MS0 run on strontium magnesium iridium silicide (SrMg2Ir4Si4) [I-42m] finished: density of states within about 0.4 eV of the Fermi level = 0.386 states/eV per atom
hybrid DFT (HSE06) run on WMo3 [P2/m], neutral N interstitial, 32-atom cell finished: density of states within about 0.4 eV of the Fermi level = 0.467 states/eV per atom
DFT-PBEsol run on Ta4NbMo2C7 [Cm], neutral C vacancy (next to 1 Mo, 2 Nb and 3 Ta), 42-atom cell finished: density of states within about 0.4 eV of the Fermi level = 0.403 states/eV per atom
rev-vdW-DF2 run on vanadium tin platinum telluride (VSn2Pt2Te10) [P-3m1] finished: density of states within about 0.4 eV of the Fermi level = 0.596 states/eV per atom, spin polarisation near the Fermi level = 26.19 %, largest spin moment on one atom = 1.740 μB
DFT (LDA) run on AgAl intermetallic [I4mm] finished: density of states within about 0.4 eV of the Fermi level = 0.359 states/eV per atom
optB88-vdW run on indium bismuth oxide (InBiO2) [R-3m], Cd_In, substitution level 1/7 finished: density of states within about 0.4 eV of the Fermi level = 0.140 states/eV per atom
r²SCAN+rVV10 run on potassium scandium ruthenium oxide (K2ScRuO6) [Fm-3m], Sc_K^{×}, 40 atoms/cell finished: density of states within about 0.4 eV of the Fermi level = 0.452 states/eV per atom
DFT (r2SCAN) run on Cu2SiSe3 [Imm2], As_Se (next to 3 Cu and 1 Si), substitution level 1/15 finished: density of states within about 0.4 eV of the Fermi level = 0.189 states/eV per atom